First-principles data

According to r2SCAN, orthorhombic ZnMnLiSb2 (I2_12_12_1) has a cell volume V (20 atoms) of 481.6 Å³.
According to OFR2, cubic GaCdRhIr (F-43m) has a cell volume V of 237.7 Å³, a number of atoms in the cell of 16 and a volume per atom of 14.85 Å³.
At the r²SCAN+rVV10 level, LaNb6S8 (P-3) shows a cell volume V (15 atoms) of 267.1 Å³ and a volume per atom of 17.81 Å³.
According to HISS, orthorhombic PdRuO4 (Cmmm) has a cell volume V of 122.0 Å³ and a number of formula units Z of 2.